Computed values

GGA-PBEsol run on FeMnPt4Ti2 in Cmmm finished: volume of the unit cell = 226.7 Å³, number of formula units Z = 2
r²SCAN run on NbCo5 in P4/mmm finished: volume of the conventional unit cell (12 atoms) = 139.2 Å³